Simulation summary

Q: What does r2SCAN give for tetragonal RuNi2Al3 (space group P4/mmm, no. 123)?
A: The volume of the conventional unit cell is 73.92 Å³, the number of atoms in the cell is 6 and the volume per atom is 12.32 Å³.

Task: estimate the SevenNet-l3i5 (machine-learned potential) result for orthorhombic Cs2ZnCl2F3 (space group Cmmm, no. 65).
Answer: unit-cell volume 392.7 Å³, number of atoms in the cell 16 and volume per atom 24.54 Å³

Q: What does r2SCAN+rVV10 give for monoclinic Hg3Te2I2 (space group C2, no. 5)?
A: The unit cell volume is 518.3 Å³, the number of atoms in the cell is 14 and the volume per atom is 37.02 Å³.

Q: What does rev-vdW-DF2 give for rhombohedral GeBi2STe3 (space group R3m, no. 160)?
A: The unit cell volume (hexagonal axes) is 667.2 Å³ and the number of formula units Z is 3.

Q: What does r2SCAN give for orthorhombic Ti5Ru6Sb (space group Immm, no. 71)?
A: The cell volume V is 352.6 Å³, the number of atoms in the cell is 24 and the volume per atom is 14.69 Å³.

Task: estimate the PET-OMAD-S+D3(BJ) (machine-learned potential) result for monoclinic BiSb3Se2TeS3 (space group Cm, no. 8).
Answer: volume of the unit cell 494.0 Å³ and number of atoms in the cell 20

Q: What does optB86b-vdW give for Sn2Te3 (space group P-3m1)?
A: The cell volume V is 158.8 Å³ and the number of atoms in the cell is 5.

Q: What does PET-OMat-S (machine-learned potential) give for orthorhombic Ru2Ni3Si10 (space group Immm, no. 71)?
A: The conventional cell volume is 421.9 Å³ and the number of atoms in the cell is 30.

Task: estimate the r2SCAN result for orthorhombic IrAgCu2 (space group Pmm2, no. 25).
Answer: cell volume (Z = 1) 55.21 Å³

Task: estimate the r2SCAN result for hexagonal HfPtGa (space group P63/mmc, no. 194).
Answer: unit-cell volume 100.9 Å³ and number of atoms in the cell 6

Task: estimate the PET-OMat-S (machine-learned potential) result for orthorhombic Mg4NiRhPt2Sb4 (space group I222, no. 23).
Answer: cell volume V 483.2 Å³, number of formula units Z 2 and volume per atom 20.13 Å³

Q: What does PBE give for rhombohedral tetraaluminium tricarbide?
A: The cell volume (hexagonal axes, 21 atoms) is 245.0 Å³.

Task: estimate the PBEsol result for tetragonal LaPdSn2Si (space group I4mm, no. 107).
Answer: unit cell volume (Z = 2) 223.8 Å³

Q: What does r2SCAN+rVV10 give for InVCl3 (space group R-3)?
A: The volume of the conventional unit cell (hexagonal axes, 30 atoms) is 791.7 Å³ and the volume per atom is 26.39 Å³.

Task: estimate the HSE06 result for Zn6Ti13O32 (space group R3).
Answer: cell volume V (hexagonal axes) 1772 Å³ and number of atoms in the cell 153

Task: estimate the LDA result for rhombohedral Cu3NbSe3Te (space group R3m, no. 160).
Answer: conventional cell volume (hexagonal axes, Z = 3) 520.3 Å³

Task: estimate the r2SCAN result for orthorhombic HfNbPd4 (space group Pmmm, no. 47).
Answer: unit cell volume 98.13 Å³ and number of formula units Z 1

Q: What does r2SCAN+rVV10 give for RbCuZrS3 (space group P21/m)?
A: The unit cell volume (12 atoms) is 278.0 Å³ and the volume per atom is 23.17 Å³.

Task: estimate the SevenNet-l3i5 (machine-learned potential) result for Cu2MgGeSe4 (space group I-4).
Answer: cell volume V (16 atoms) 374.1 Å³

Task: estimate the PET-OMAD-S+D3(BJ) (machine-learned potential) result for Al2GaTe3 (space group C2/m).
Answer: unit cell volume 673.9 Å³, number of formula units Z 4 and volume per atom 28.08 Å³

Task: estimate the r2SCAN+rVV10 result for orthorhombic Cs2Ag2HfS4 (space group C222, no. 21).
Answer: volume of the unit cell (18 atoms) 512.5 Å³

Task: estimate the B3LYP result for orthorhombic KGaSnSe4 (space group I222, no. 23).
Answer: volume of the unit cell 500.9 Å³, number of atoms in the cell 14 and volume per atom 35.78 Å³

Task: estimate the BEEF-vdW result for Au2Ag6Bi (space group Immm).
Answer: conventional cell volume (18 atoms) 361.7 Å³

Task: estimate the PBEsol result for wurtsalt ZnZrN2.
Answer: unit cell volume (Z = 1) 48.25 Å³

Q: What does HSE06+D3 give for orthorhombic TiBr2Cl (space group Amm2, no. 38)?
A: The volume of the conventional unit cell (Z = 4) is 454.2 Å³.

Q: What does r2SCAN give for orthorhombic Ir2PdGe (space group Cmcm, no. 63)?
A: The cell volume (16 atoms) is 251.8 Å³ and the volume per atom is 15.74 Å³.

Q: What does r2SCAN give for Cd2SiO4 (space group Fd-3m)?
A: The cell volume V (56 atoms) is 656.9 Å³.

Q: What does PBEsol give for Na4BaN2 (space group I41/amd)?
A: The cell volume is 604.6 Å³ and the number of atoms in the cell is 28.

Task: estimate the r2SCAN result for NdNiSb2 (space group P4/nmm).
Answer: volume of the unit cell (Z = 2) 188.7 Å³

Task: estimate the PBEsol result for tetragonal K2CaBr4 (space group I4/mmm, no. 139).
Answer: volume of the conventional unit cell 512.8 Å³ and number of atoms in the cell 14

Task: estimate the r2SCAN+rVV10 result for monoclinic Ga3PTe3 (space group Cm, no. 8).
Answer: volume of the unit cell (14 atoms) 382.8 Å³ and volume per atom 27.34 Å³

Task: estimate the r2SCANh result for orthorhombic Li3Ta2NbO9 (space group Cmmm, no. 65).
Answer: cell volume V (Z = 2) 362.0 Å³